V2O3F (space group Amm2, no. 38), transition: Curie / r²SCAN+U fit to orders, mean field / Curie temperature T_C in the mean-field approximation (energy-mapping method): 321 K
Ni2Mn3F10 (space group C2/m), transition: Curie / r²SCAN+U fit to orders, mean field / Curie temperature T_C in the mean-field approximation (energy-mapping method): 108 K
zinc cobalt iron oxide (ZnCo3Fe8O16) (space group P-4m2, no. 115), transition: Curie / r²SCAN+U fit to orders / Curie temperature T_C in the mean-field approximation (energy-mapping method): 348 K / paramagnetic Curie temperature θ_p by total-energy mapping of magnetic orders: -240 K / spin-wave bandwidth from exchange constants fitted to magnetic orderings: 98 meV / magnon stiffness by total-energy mapping analysis: 73 meV Å²
cesium potassium iron oxide (CsKFe2O4) (space group I-4, no. 82), transition: Curie / r²SCAN fit to orders, mean field / Curie temperature T_C in the mean-field approximation (energy-mapping method): 1873 K
Li4CaZnFe4O10 (space group P1), transition: Curie / r²SCAN fit to orders, mean field / Curie temperature T_C in the mean-field approximation (energy-mapping method): 1171 K
chromium vanadium oxide (CrVO4) (space group P43, no. 78), transition: Curie / r²SCAN+U fit to orders / Curie temperature T_C in the mean-field approximation (energy-mapping method): 98 K / paramagnetic Curie temperature θ_p by total-energy mapping of magnetic orders: 98 K / spin-wave bandwidth from exchange constants fitted to magnetic orderings: 32 meV / magnon stiffness by total-energy mapping analysis: 39 meV Å²
NiFe2TiO6 (space group R3), transition: Curie / r²SCAN+U fit to orders, mean field / Curie temperature T_C in the mean-field approximation (energy-mapping method): 280 K